We ran DFT-r2SCAN on orthorhombic Ag3CuLaSi2 in Amm2, no. 38 (+1.5% biaxial strain in the (001) plane) and found that its density of states within about 0.2 eV of the Fermi level is 0.333 states/eV per atom and its mean in-plane stress, positive in tension is 1.628 GPa.
When Ti2N in Pmmn is calculated with r2SCAN+SOC, the density of states within about 0.2 eV of the Fermi level is 0.750 states/eV per atom.
We ran MS1 on TiSn2Se6 in C2/m (-3% biaxial strain in the (001) plane) and found that its density of states within about 0.2 eV of the Fermi level is 0.167 states/eV per atom.
When orthorhombic AlFeSi2 in Cmcm, no. 63 is calculated with optB86b-vdW, the density of states within about 0.2 eV of the Fermi level is 0.365 states/eV per atom.